First-principles data

compound	space group	method	main component V_zz of the zinc EFG tensor [10²¹ V/m²]	zinc quadrupole asymmetry parameter	highest ν_NQR of ⁶⁷Zn [MHz]	quadrupole coupling constant of ⁶⁷Zn [MHz]
ZnHfN2	P3m1	r2SCAN+rVV10	-6.31	0.00	5.59	18.62